First-principles data

| Formula | Symmetry | System | Method | Remark | Result |
|---|---|---|---|---|---|
| C40 niobium digermanide(112̄1) slab | - | terminated by NbGe₂ over NbGe₂ and NbGe₂ | r²SCAN | - | workfunction 4.32 eV |
| La₇SbAs₅ | Cmcm | - | r2SCAN+rVV10 | - | ΔHf -1.66 eV atom⁻¹ |
| Zn₇S₄Te₃ | R3m | - | Stillinger-Weber (force field) | without LO-TO splitting | top zone-centre optical mode 440 cm^-1 |
| Mn₃Fe | Immm | - | r²SCAN | - | imaginary part of the dielectric constant due to interband transitions at 3 eV 18; imaginary part of the dielectric constant due to interband transitions at 5 eV 8.8 |